r²SCAN run on Bi4Ru2O11 (space group P-1, triclinic) finished: hull distance = 2 meV atom⁻¹, cohesive energy of the solid = 4.35 eV per atom, density = 8.56 g/cm3, formation enthalpy with spin-orbit coupling = -1.120 eV per atom